First-principles data

Compound; Space group; Method; Result
CsIS3; R3m, rhombohedral; HSE06; "cell volume V (hexagonal axes) 535.8 Å³; number of formula units Z 3; volume per atom 35.72 Å³"
Na6O2(O2); P-1; r²SCAN+rVV10; cell volume V (Z = 1) 135.1 Å³
Hf2N2Se; Immm, orthorhombic; PBEsol; "cell volume V 170.9 Å³; number of formula units Z 2"
Bi2O6RuTi; R3, rhombohedral; optPBE-vdW; "cell volume V (hexagonal axes) 375.7 Å³; number of atoms in the cell 30"
InNa5Se4; I222, orthorhombic; r²SCAN+rVV10; cell volume V (Z = 2) 546.2 Å³
CdS; P3m1; PET-OMat-S (machine-learned potential); "cell volume V 523.0 Å³; number of atoms in the cell 20"
CaFe2S4; I4/m, tetragonal; r2SCAN; cell volume V (14 atoms) 312.5 Å³
Pb2ZrTiO6 (lead zirconate titanate 50/50); P4mm, tetragonal; PBEsol; "cell volume V 135.3 Å³; number of atoms in the cell 10"
Pd2Rh3; R-3m, rhombohedral; SevenNet-l3i5 (machine-learned potential); cell volume V (hexagonal axes, Z = 3) 221.6 Å³
Cd3MgS4; P-43m, cubic; r2SCAN; "cell volume V 197.9 Å³; number of formula units Z 1"
RuPd5GeSi2; Amm2; HSE06; cell volume V (18 atoms) 258.4 Å³
GeSi; P3m1, trigonal; LDA; "cell volume V 125.6 Å³; number of formula units Z 3; volume per atom 20.93 Å³"
F6HfMn; R-3, rhombohedral; AM05; "cell volume V (hexagonal axes, Z = 3) 412.2 Å³; volume per atom 17.18 Å³"
AlCuHg2Se4; I-42m, tetragonal; r2SCAN; "cell volume V 405.0 Å³; number of atoms in the cell 16; volume per atom 25.31 Å³"
Co6NiRh; Pmm2, orthorhombic; PBEsol; cell volume V (8 atoms) 86.84 Å³
Ag3Al2InSe6; I-4, tetragonal; r2SCAN; "cell volume V 1236 Å³; number of formula units Z 4"
Ti5Sb; C2/m; r2SCAN; cell volume V (12 atoms) 215.0 Å³
BaGe2Pt3; P6/mmm, hexagonal; PBEsol; "cell volume V 115.5 Å³; number of atoms in the cell 6"
Ag3Au5Pt4; P-62m, hexagonal; PBEsol; cell volume V (12 atoms) 194.2 Å³
Ge5Sb3; Pm-3m, cubic; PBEsol; cell volume V (Z = 1) 180.2 Å³
HfPtS3Te; P3m1, trigonal; rev-vdW-DF2; cell volume V (6 atoms) 135.9 Å³
CdBi2; Pnnm; r²SCAN+rVV10; "cell volume V 182.9 Å³; number of formula units Z 2; volume per atom 30.49 Å³"
NbF5 (niobium(V) fluoride); P4/n, tetragonal; PET-OMAD-S+D3(BJ) (machine-learned potential); "cell volume V 168.8 Å³; number of formula units Z 2; volume per atom 14.06 Å³"
SSe3W2; P2/m, monoclinic; PBE+D3(BJ); "cell volume V 231.1 Å³; number of atoms in the cell 12; volume per atom 19.26 Å³"